DFT results

With PBEsol, we obtain for Sb solute in Cu under −1.5 GPa at T = 330 °C (remark: positive pressure is hydrostatic tension) a solute–vacancy pair binding energy (E_bind) of 0.483 eV and an activation energy for vacancy–solute exchange of 0.459 eV.